Calculated properties

Task: estimate the HSE06 hybrid DFT result for Sr3In2P4 (strontium indium phosphide) (space group Pnnm, #58).
Answer: formation enthalpy -0.93 eV atom⁻¹

Q: What does r2SCAN meta-GGA give for the Co-Ir-Sn compound Co2IrSn (space group I4/mmm, #139)?
A: The formation enthalpy is 0.08 eV atom⁻¹.

Task: estimate the HSE06 hybrid DFT result for Ca4DyO5 (space group I4/m).
Answer: formation enthalpy -2.93 eV atom⁻¹

Q: What does SCAN+rVV10 give for Ta3Si4Ge2 (space group C2, #5) (remark: doubtful: it includes the strain energy of another functional's geometry)?
A: The formation enthalpy is -0.36 eV atom⁻¹.